DFT (r2SCAN) predicts that TaNbW₂As₈ (space group No. 8) has a cell volume V of 421.9 Å³ and a number of formula units Z of 2. DFT (r2SCAN) gives LuIrSi₃ (space group No. 107) a cell volume V (10 atoms) of 166.3 Å³. DFT-LDA gives Cs₂ZrPCl (space group No. 187) a cell volume V of 184.7 Å³ and a number of atoms in the cell of 5. AM05 predicts that AlB2-type magnesium diboride (space group No. 191) has a unit cell volume of 28.41 Å³ and a number of atoms in the cell of 3.